DFT results

Calculations on orthorhombic In1 O5 V2 (Cmcm, #63) with r²SCAN yield a unit-cell volume (32 atoms) of 386.2 Å³. Calculations on trigonal C1 Hf1 Nb1 Sn1 (P-3m1, #164) with PBEsol yield a unit-cell volume of 129.9 Å³ and a number of atoms in the cell of 8. With PBEsol, we obtain for tetragonal Al8 Lu1 Mn4 (I4/mmm, #139) a unit-cell volume of 366.6 Å³ and a number of formula units Z of 2. With r²SCAN, we obtain for hexagonal Cu1 Se1 Te1 V6 (P-6, #174) a unit-cell volume of 131.5 Å³ and a number of formula units Z of 1. With r2SCAN+U+rVV10, we obtain for rhombohedral LiMnPO$_{4}$·6H$_{2}$O (R3, #146) a unit-cell volume (hexagonal axes, Z = 3) of 611.2 Å³. With LDA, we obtain for cubic Co1 Mn3 (Pm-3m, #221) (remark: doubtful) a unit-cell volume (Z = 1) of 39.75 Å³. With r²SCAN, we obtain for cubic Co1 Ga1 Mn2 (F-43m, #216) (remark: doubtful: the run may have ended in a false, metastable or unconverged electronic or spin state) a unit-cell volume of 204.7 Å³, a number of atoms in the cell of 16 and a volume per atom of 12.79 Å³. Calculations on trigonal Cr2 N1 (P-31m, #162) with MS2 yield a unit-cell volume of 90.09 Å³ and a number of atoms in the cell of 9. With MACE-MPA-0+D3(BJ) (machine-learned potential), we obtain for InGa5Al2N8 (I-4m2) a unit-cell volume of 372.9 Å³ and a number of atoms in the cell of 32. With PBEsol, we obtain for Ba5Ag (P4/mmm) a unit-cell volume (6 atoms) of 292.9 Å³ and a volume per atom of 48.82 Å³. Calculations on triclinic In1 Na1 P1 (P-1, #2) with PBEsol yield a unit-cell volume (Z = 2) of 148.7 Å³. Calculations on LiYSSe (R3m) with r²SCAN yield a unit-cell volume (hexagonal axes) of 260.0 Å³ and a number of atoms in the cell of 12.